First-principles data

| Formula | Space group | Functional | Bare Drude plasma energy [eV] | Smallest principal value of unscreened ħω_p [eV] | Lowest volume plasmon energy Ep [eV] | −ε′/ε″ (633 nm) | Solar absorptivity of the opaque material [%] | Daylight transmission at 10 nm thickness [%] |
|---|---|---|---|---|---|---|---|---|
| Y2Zn5Sn | Cmcm | r2SCAN | 3.23 | 1.91 | 13.42 | 0.15 | 43 | 26 |